compound	method	remark	result
cubic CeO2 (110)/tetragonal CuGaS2 (110) heterojunction	r2SCAN+rVV10 with HSE06 band edges	-	valence band offset of CeO2 with respect to CuGaS2 -2.20 eV; conduction band offset of CeO2 with respect to CuGaS2 -0.911 eV
tetragonal CdSnP2 (100)/tetragonal MgGeP2 (001) heterojunction	r2SCAN+rVV10	not checked against measurements	valence band offset of CdSnP2 with respect to MgGeP2 0.26 eV; conduction band offset of CdSnP2 with respect to MgGeP2 -0.59 eV